Computed values

According to r2SCAN+rVV10, Bi6Ca5Sr (P2/m) has a mean Bader atomic volume of strontium of 20.9 Å3, a mean Bader atomic volume of calcium of 15.8 Å3 and a mean Bader atomic volume of bismuth of 45.6 Å3.